DFT results

compound	symmetry	functional	theoretical E_g^dir [eV]
MgBe2Te3	Cmc21	HSE06	3.35
C12H9FN2O	Cc	r²SCAN+rVV10	3.14